With SCAN+rVV10, we obtain for 4H-silicon carbide [P6$_3$mc] a calculated lowest direct band-gap energy E$_{dir}$ of 3.765 eV. Experimentally, SiC (cubic, F-43m) has a smallest direct gap of 6.0 eV (300 K).
Calculations on AuPt$_2$Mg [I4/mmm] with r2SCAN yield a mean Bader charge on magnesium atoms of 1.66 e, a mean Bader charge on platinum atoms of -0.63 e and a mean Bader charge on gold atoms of -0.40 e.